Calculated properties

- YCr2Si2 [I4/mmm, #139]: r2SCAN λ_dip (reflectance) 460 nm, reflectance at the local minimum of the reflection spectrum 40 %
- ordered Mg0.5Zn0.5Al [I-4m2, #119]: r2SCAN λ_dip (reflectance) 740 nm, reflectance at the local minimum of the reflection spectrum 78 %
- Ti4AgGaC2 [P63/mmc]: r2SCAN λ_dip (reflectance) 410 nm, reflectance at the local minimum of the reflection spectrum 39 %
- DyAgSb2 [P4/nmm, #129]: r2SCAN λ_dip (reflectance) 490 nm, reflectance at the local minimum of the reflection spectrum 44 %
- LaNiP [P63/mmc]: r2SCAN λ_dip (reflectance) 700 nm, reflectance at the local minimum of the reflection spectrum 35 %
- YbPo [Fm-3m]: r2SCAN+rVV10 λ_dip (reflectance) 660 nm, reflectance at the local minimum of the reflection spectrum 21 %
- SrRhCu2 [R3m, #160]: r2SCAN λ_dip (reflectance) 670 nm, reflectance at the local minimum of the reflection spectrum 47 %
- Ti5PtZn2 [I4/mmm, #139]: r2SCAN λ_dip (reflectance) 490 nm, reflectance at the local minimum of the reflection spectrum 46 %
- NbCuZnGa [Pmmm, #47]: r2SCAN λ_dip (reflectance) 610 nm, reflectance at the local minimum of the reflection spectrum 39 %
- Sr2Ga2Ge3 [Cmcm, #63]: r2SCAN λ_dip (reflectance) 450 nm, reflectance at the local minimum of the reflection spectrum 51 %
- Ca2Al [I4/mmm, #139]: r2SCAN λ_dip (reflectance) 470 nm, reflectance at the local minimum of the reflection spectrum 41 %
- SrZn2Ga2 [I4/mmm, #139]: r2SCAN λ_dip (reflectance) 630 nm, reflectance at the local minimum of the reflection spectrum 40 %
- LaPdAg2In4 [R-3m, #166]: r2SCAN λ_dip (reflectance) 420 nm, reflectance at the local minimum of the reflection spectrum 55 %
- Hf2TaTe6 [C2/m, #12]: r2SCAN+rVV10 λ_dip (reflectance) 530 nm, reflectance at the local minimum of the reflection spectrum 23 %
- K2PtNpO6 [I4/mmm]: r2SCAN λ_dip (reflectance) 690 nm, reflectance at the local minimum of the reflection spectrum 19 %
- Sc3Au2Hg3 [P-62m, #189]: r2SCAN λ_dip (reflectance) 460 nm, reflectance at the local minimum of the reflection spectrum 42 %
- TiMnIrZn [F-43m, #216]: r2SCAN λ_dip (reflectance) 520 nm, reflectance at the local minimum of the reflection spectrum 42 %
- Ca2Lu2Sn2O [I4/mmm, #139]: r2SCAN λ_dip (reflectance) 660 nm, reflectance at the local minimum of the reflection spectrum 36 %
- Sr2GaSbAs [P2_1/m, #11]: r2SCAN+rVV10 λ_dip (reflectance) 610 nm, reflectance at the local minimum of the reflection spectrum 27 %
- Sr3Fe2ZrO9 [P-3m1]: r2SCAN+U λ_dip (reflectance) 550 nm, reflectance at the local minimum of the reflection spectrum 10 %
- La3Ni2P2N3 [I4/mmm, #139]: r2SCAN λ_dip (reflectance) 710 nm, reflectance at the local minimum of the reflection spectrum 23 %
- Tb2Pd2Pb [P4/mbm, #127]: r2SCAN λ_dip (reflectance) 550 nm, reflectance at the local minimum of the reflection spectrum 48 %
- NbPdAu [Pnma, #62]: r2SCAN λ_dip (reflectance) 410 nm, reflectance at the local minimum of the reflection spectrum 46 %
- Ti3TaIr2 [P4/mmm, #123]: r2SCAN λ_dip (reflectance) 400 nm, reflectance at the local minimum of the reflection spectrum 48 %
- V5Re4 [I4/mmm, #139]: r2SCAN λ_dip (reflectance) 570 nm, reflectance at the local minimum of the reflection spectrum 53 %
- Rb4CoH6 [Im-3m, #229]: r2SCAN λ_dip (reflectance) 690 nm, reflectance at the local minimum of the reflection spectrum 0.0 %
- ScNiSb [P6_3/mmc, #194]: r2SCAN λ_dip (reflectance) 400 nm, reflectance at the local minimum of the reflection spectrum 37 %
- Y3Pd2PtSn3 [P-62m, #189]: r2SCAN λ_dip (reflectance) 470 nm, reflectance at the local minimum of the reflection spectrum 43 %
- SrYMg4 [F-43m, #216]: r2SCAN λ_dip (reflectance) 520 nm, reflectance at the local minimum of the reflection spectrum 38 %
- La2Ni3ZnSn4 [P-4m2, #115]: r2SCAN λ_dip (reflectance) 400 nm, reflectance at the local minimum of the reflection spectrum 42 %
- ZrFePd6 [P4/mmm, #123]: r2SCAN λ_dip (reflectance) 690 nm, reflectance at the local minimum of the reflection spectrum 54 %
- Sr3Ru4Ge4 [I-43m, #217]: r2SCAN λ_dip (reflectance) 510 nm, reflectance at the local minimum of the reflection spectrum 33 %